First-principles data

Eu–β-Ga2O3(100) interface | r2SCAN with HSE06 band edges (remark: this method failed its lab check) | electron barrier -0.02 eV | hole barrier 4.21 eV
W5Au in Cmmm, no. 65 | PET-MAD-S 1.6 (machine-learned potential) | volume 16.0 Å³ per atom
HfTiBi in Pnma, no. 62 | r2SCAN | net moment 0.00 μB per atom
BaLa2Te3 in Immm, no. 71 | r2SCAN+rVV10 | states at Fermi level with spin-orbit coupling 0.52 per eV per atom
Ag2Pd3Zn in P4/mmm, no. 123 | PBEsol | resistivity at 300 K 2.7 μΩ cm
PdPt2Te4 in C2/m, no. 12 | r2SCAN | states at the Fermi level 0.36 per eV per atom
Ca6Pd2Au in Immm, no. 71 | r2SCAN | mean Bader charge (Ca) 1.12 e | mean Bader charge (Pd) -2.18 e | mean Bader charge (Au) -2.34 e
a-Zr0.78Ta0.22O2.11 | r2SCAN+rVV10 (remark: a learned potential made the glass; this method failed its lab check; its conductivities tend to be low) | Allen-Feldman thermal conductivity at 300 K 0.965 W/(m K) | thermal diffusivity at 300 K 0.388 mm²/s
W(S0.872O0.128)2 in R3m, no. 160, configurationally random alloy | HSE06 | calculated band gap 1.67 eV
ZrIr3–Si(001) interface | r2SCAN with HSE06 band edges (remark: this method failed its lab check) | electron barrier 0.50 eV | hole barrier 0.62 eV
TaNbNiP in P21/m, no. 11 | r2SCAN | mean interband ε2 from 800 to 2500 nm 31
K3CeSn2Se6 in C2/m, no. 12 | r2SCAN+rVV10 | field gradient Vzz (Sn) -0.26 ×10²¹ V/m² | field gradient's asymmetry (Sn) 0.04
BaMoO3 in C2221, no. 20 | r2SCAN+U | largest spin moment within a sphere 0.97 μB | best other order less best altermagnet -3.9 meV per magnetic atom
C12H28B10Si2 in C2/m, no. 12 | r2SCAN with spin–orbit coupling | valence spin splitting 0.00 meV | valence spin splitting coefficient α 0.00 eV Å | conduction spin splitting 0.00 meV | conduction spin splitting coefficient α 0.00 eV Å
C10H13NOS in P-1, no. 2 | r2SCAN+rVV10 | energy of formation -0.15 eV per atom
Pt12AgSb3 in P4/mmm, no. 123 | r2SCAN | resistivity times mean free path along worst axis 33.5 ×10⁻¹⁶ Ω m²